According to r2SCAN, the 193Ir Mössbauer spectrum of BIr2RuY [P4/mmm, #123] has an isomer shift against Ir metal (Ir) of 0.05 mm/s.
At the r2SCAN level, the 193Ir Mössbauer spectrum of SrNi2Ir [Pmmn] shows an isomer shift against Ir metal (Ir) of 1.75 mm/s.